First-principles data

BaIrRhSn2 (space group I-4m2, tetragonal) was studied in DFT-PBEsol, where its lowest optical phonon frequency at Γ (imaginary shown as negative) equals 80.15 cm⁻¹, its ab-plane electron-phonon resistivity at room temperature equals 43.49 μΩ-cm, its ρph(300 K) along c equals 17.24 μΩ-cm, its electron-phonon coupling strength λ equals 0.308 and its mean free path of electrons at room temperature equals 9.817 nm.